DFT results

B2CaInO6 (R-3) by r2SCAN meta-GGA => average QTAIM charge of Ca 1.66 e, average QTAIM charge of In 2.07 e, average QTAIM charge of B 2.42 e, average QTAIM charge of O -1.43 e
C19H11NO2 (Pc) by r2SCAN+rVV10 => theoretical minimum direct band gap 1.64 eV
O6SbScSr2 (P21/c) by HSE06 hybrid DFT => theoretical electronic band gap 5.7 eV
Bi3Ho5 (Pnma) by r2SCAN+rVV10 => total magnetic moment without the 4f contribution 0.19 μB per formula unit, magnetization μ₀M without 4f moments 0.010 T, percent spin polarization at the Fermi level excluding 4f moments 7
As4MgRh6 (P-6m2) by r2SCAN meta-GGA => a-axis resistivity at 300 K 79 uOhm cm, resistivity ρc at T = 300 K 76 uOhm cm
As4Cs6W (P63mc) by r2SCAN+rVV10 => electric field gradient Vzz at W 2.64 ×10²¹ V/m², ηQ(W) 0.00
CaMg3In4 (P4/mmm) by r2SCAN meta-GGA => ρλ figure of merit along the worst transport axis 12.4 ×10⁻¹⁶ Ω m²
Au2O7Se2 (Pba2), nitrogen substituting for oxygen, Wyckoff 4c, x = 0.12, y = 0.62, z = 0.36 by r2SCAN+rVV10 with HSE06 band edges => FWHM at 300 K of the luminescence from hole capture by a centre of charge -1 0.44 eV
Mg2S6Tl3U (C2/m) by r2SCAN meta-GGA => electric field gradient Vzz at Mg 0.171 ×10²¹ V/m², ηQ(Mg) 0.47, size of the Mg NMR quadrupolar coupling CQ 0.824 MHz, highest NQR transition frequency for Mg 0.238 MHz
CCo2FeZn (C2/m) by HSE06 hybrid DFT => theoretical electronic band gap 0.0 eV
AlB4Ti3 (Pmmm) by r2SCAN meta-GGA => CIELAB lightness L* 76, CIE a* 2, CIE 1976 b* coordinate 3, CIE 1976 a,b chroma 3
AgGaSe5Zn3 (P1) by the study of doping limits (r2SCAN, against HSE06's band edges) => upper limit of the Fermi level under n-type doping, measured down from the CBM 0.541 eV, p-type doping limit relative to the valence band maximum 0.47 eV